First-principles data

Compound  Symmetry  Case  Theory  Remark  Surface ionization potential [eV]
cubic Na3SbO3  I-43m  (310) slab, outermost layer Na (out of NaO), subsurface Na (out of NaO), O (out of NaO), O (out of NaO), half a plane of Na2O2, Sb (out of NaSb), Na (out of NaO), O (out of NaO) and Sb, from the bulk band edges  r2SCAN  -  4.16
monoclinic Sr6Si2O  P21/c  (10-1) slab, outermost layer Sr, subsurface Sr and Sr, from the bulk band edges  r2SCAN  -  2.08
rhombohedral zinc gold aluminum selenide Zn2AuAlSe4  R-3m  (11-20) slab  r2SCAN  -  5.93
monoclinic indium aluminum nitride InAl3N4  Cm  (10-1) slab, outermost layer N, subsurface 2 Al, N and InAlN2, from the bulk band edges  HSE06  -  6.74
half-Heusler IrTiSb  -  (100) slab, outermost layer half a plane of Ir, subsurface TiSb, from the bulk band edges  HSE06  -  4.72
monoclinic lanthanum molybdenum oxide LaMoO4  P21/c  (010) slab  r2SCAN+rVV10  -  4.37
rhombohedral vanadium iron germanide V2Fe3Ge2  R3m  (01-12) slab, outermost layer Fe, subsurface 2 Ge, from the bulk band edges  HSE06  -  4.85
hexagonal dysprosium oxide  -  (10-11) slab, outermost layer half a plane of O, subsurface Dy, from the bulk band edges  r2SCAN  4f levels left out  6.23
orthorhombic ScTaO4 (scandium tantalate)  Cmmm  (010) slab  r2SCAN  -  7.33
trigonal Ba3TeS2  P-3m1  (10-11) slab, outermost layer half a plane of Te, subsurface Ba, from the bulk band edges  r2SCAN+rVV10  -  4.57
Sr4IrO6  R-3c  (11-20) surface, ending in 2 Sr over 2 O, from the bulk band edges  r2SCAN  -  2.39
monoclinic ReOF4 (rhenium oxytetrafluoride)  C2/c  (001) slab, outermost layer O, subsurface F and ReF2, from the bulk band edges  HSE06  -  7.97
triclinic yttrium zirconium oxide YZr4O9  P1  (10-1) slab, outermost layer 2 O, subsurface 2 O and Zr, from the bulk band edges  r2SCAN  -  3.18
tetragonal ZnCdGe2P4  I-4  (100) slab, outermost layer 2 P, subsurface CdZnGe2, from the bulk band edges  HSE06  -  5.56
orthorhombic magnesium niobium oxide MgNb2O4  Pbcm  (110) slab, outermost layer Nb2O, subsurface 3 O, from the bulk band edges  r2SCAN  -  3.99
cubic cadmium scandium selenide CdSc2Se4  Fd-3m  (100) slab, outermost layer half a plane of Cd, subsurface 2 Se, from the bulk band edges  HSE06  -  6.11
rhombohedral barium magnesium platinum oxide Ba3MgPtO6  R-3c  (01-12) slab, outermost layer O, subsurface BaMg, from the bulk band edges  HSE06  -  4.60
rhombohedral Dy2S3 (dysprosium(III) sulfide)  R-3c  (0001) slab  r2SCAN  4f levels left out  7.63
monoclinic Mn(H2PO4)2·2H2O  P21/c  (100) slab, outermost layer 2 H (out of H2O), subsurface half a plane of O, H, O (out of H2O) and HO2, from the bulk band edges  HSE06  -  6.58
Cs4MnAs2S8  P-1  (010) surface, ending in Cs over 2 S, from the bulk band edges  r2SCAN+rVV10  -  3.97
tetragonal Sr2CuO5C  I4/m  (101) slab, outermost layer O, subsurface 2 Sr, O and O3C, from the bulk band edges  r2SCAN  -  3.39
orthorhombic strontium indium aluminum sulfide Sr2InAlS5  Cmc21  (010) slab, outermost layer half a plane of S, subsurface S, from the bulk band edges  HSE06  -  7.16
BaAg2SnS2Se2  C2  (100) surface, 8.2 Å film  PBEsol  -  5.14
orthorhombic cadmium zinc oxide CdZn3O4  Pmn21  (010) slab, outermost layer CdZnO, subsurface O, from the bulk band edges  r2SCAN  -  5.75
Sb2SeS2  R-3m  (10-14) surface, ending in Sb over S, from the bulk band edges  HSE06  -  5.02
tetragonal strontium magnesium vanadium oxide SrMg2V2O8  I41cd  (110) slab, outermost layer half a plane of O, subsurface O (out of MgV2O4), MgV2O3 (out of MgV2O4), half a plane of O and O, from the bulk band edges  HSE06  -  9.80
Ca2Tc3O8  C2/m  (31-1) surface  r2SCAN  -  4.60
double perovskite strontium copper tungstate  -  (112) slab, outermost layer half a plane of O, subsurface O, from the bulk band edges  HSE06  -  7.15
Cu2MgSiTe3S  Cm  (001) surface, ending in half a plane of Cu over Te, from the bulk band edges  HSE06  -  5.14
RbGdS2  R-3m  (10-11) surface, ending in half a plane of Rb over S, from the bulk band edges  r2SCAN+rVV10  -  4.54
monoclinic lanthanum copper magnesium sulfide LaCuMgS3  P21/m  (001) slab, outermost layer S, subsurface MgS, from the bulk band edges  HSE06  -  5.65
α-Y2Si2O7  P-1  (010) surface, ending in O (out of 3 O) over O, 2 O (out of 3 O) and Si, from the bulk band edges  HSE06  -  8.39